DFT results

When Ba$_{2}$ZnTaO$_{6}$ [No. 225] is calculated with r²SCAN+rVV10, the density is 7.63 g/cm³, the energy above competing phases is 77 meV/atom, the cohesive energy is 5.96 eV/atom and the states at Fermi level is 0.48 per eV per atom.
When Cs$_{3}$TiCl$_{6}$ [No. 15] is calculated with r²SCAN+U+rVV10, the bulk modulus is 20 GPa.
When NdPtGe2 [Immm] is calculated with r2SCAN, the states at Fermi level with spin-orbit coupling is 0.29 per eV per atom.
We ran HSE06 on La$_{4}$Ta$_{2}$O$_{11}$ [No. 2] and found that its calculated smallest direct gap is 4.791 eV.
When SrCo$_{12}$B$_{6}$ [No. 166] is calculated with r²SCAN + spin-orbit coupling, the spin magnetisation is 0.63 T.
When FrRbVSe$_{3}$ [No. 12] is calculated with r²SCAN+rVV10, the energy above hull is 9 meV/atom, the density is 4.66 g/cm³ and the formation energy with spin-orbit coupling is -1.243 eV/atom.
When C$_{32}$H$_{26}$CrN$_{6}$S$_{8}$ [No. 2] is calculated with r²SCAN+rVV10, the mean Bader basin volume (N) is 16.1 Å³, the mean Bader basin volume (H) is 6.5 Å³, the mean Bader basin volume (Cr) is 7.7 Å³, the mean Bader basin volume (C) is 10.7 Å³ and the mean Bader basin volume (S) is 28.7 Å³.
When GeSb$_{2}$Te$_{4}$ [No. 160] ((0001)-plane biaxial strain: +2%) is calculated with rev-vdW-DF2, the volume is 32.4 Å³ per atom.
When Pb$_{6}$S$_{5}$ [No. 12] is calculated with r²SCAN + spin-orbit coupling (remark: The undoped crystal's own electrons and holes change the coefficient by 10 μV/K or more up to 10²⁰ per cm³ at 300 K, up to 10²⁰ at 600 K and up to 10²¹ at 900 K, and the second set's often at heavier doping and lower temperature too. Those values, of which some even have their sign reversed, hang on the overlap, and on giving electrons and holes the same relaxation time. r2SCAN can close a real gap. HSE06 gives these bands no gap), the undoped Seebeck coefficient (300 K) is -15 μV/K, the undoped Seebeck coefficient (600 K) is -14 μV/K and the undoped Seebeck coefficient (900 K) is -9 μV/K.
When MgInGaF$_{6}$ [No. 149] is calculated with r2SCAN, the elastic constant (C11) is 85.1 GPa, the elastic constant (C12) is 43.0 GPa, the elastic constant (C13) is 25.7 GPa, the elastic constant (C33) is 45.6 GPa, the elastic constant (C44) is 10.1 GPa and the elastic constant (C15) is 3.7 GPa.
When Ca2FeTa2O8 [C2/c] is calculated with r²SCAN+U, the bulk modulus is 108 GPa.
We ran r2SCAN on Ni$_{3}$PtCu [No. 12] and found that its site moments (Pt) is 0.26 μB.